r2SCAN gives In<sub>2</sub>Ni<sub>3</sub>Te<sub>2</sub> [No. 166] an inverse volume compressibility of 67.4 GPa.
r2SCAN predicts that ZnSbF<sub>5</sub> [No. 15] has an inverse volume compressibility of 36.4 GPa.
r2SCAN predicts that Ga<sub>2</sub>Pt<sub>9</sub>Ni [No. 123] has an inverse volume compressibility of 232 GPa.
r2SCAN gives ZnZrLa<sub>2</sub> [No. 99] an inverse volume compressibility of 32.5 GPa.
r2SCAN predicts that CuFe<sub>4</sub>Nb [No. 216] has an inverse volume compressibility of 116 GPa.
r²SCAN+rVV10 predicts that Sr2Bi2S5 [P-3m1] has an inverse volume compressibility of 37.9 GPa.
r2SCAN gives CoY<sub>5</sub> [No. 12] an inverse volume compressibility of 42.5 GPa.
r2SCAN predicts that GaCu<sub>2</sub>BS<sub>4</sub> [No. 82] has an inverse volume compressibility of 101 GPa.
r2SCAN predicts that Ga<sub>2</sub>Co [No. 123] has an inverse volume compressibility of 132 GPa.
r²SCAN+rVV10 predicts that ZnInGaTe2S2 [C2] has an inverse volume compressibility of 40.0 GPa.
r2SCAN gives Sc2ZrAu3 [P2/m] an inverse volume compressibility of 114 GPa.
r2SCAN predicts that AuCu3-type Pd<sub>3</sub>Yb has an inverse volume compressibility of 132 GPa.